With r2SCANh, we obtain for cubic Na3Al3P4 (P-43m) a net moment of 0.00 μB/formula unit.
Calculations on Mn2OF3 (Pnma) with r2SCAN+U yield a net moment of 9.0 μB/formula unit.
With r2SCAN meta-GGA, we obtain for tetragonal Mg3Sc2Hf3O3N5 (P4/mmm) a net moment of 0.00 μB/formula unit.
With r2SCAN meta-GGA, we obtain for VMnIn2 (P4mm) a net moment of 0.85 μB/formula unit.